DFT results

Compound  Symmetry  System  Functional  Ru Mössbauer isomer shift with respect to ruthenium metal [mm/s]  Signed quadrupole coupling constant (QCC) of Ru [mm/s]  Ruthenium electric field gradient (Vzz) [×10²¹ V/m²]  Ru-site field-gradient asymmetry parameter
Ca1 Ge2 Ru1  P2₁/m  99Ru Mössbauer parameters  DFT (r2SCAN)  -0.41  -0.25  -3.26  0.73